DFT results

Q: What does MACE-MPA-0 (a learned potential that was trained on PBE), at its own relaxed structure and not DFT's give for rock-salt TiC [Fm-3m]?
A: The unit-cell volume (Z = 4) is 81.36 Å³.